When C14 Laves phase Fe2Nb in P63/mmc, hexagonal is calculated with LAK, the formation energy per atom is 0.0 eV/atom. In the lab, it shows a formation enthalpy of -61.4 kJ/mol (C14).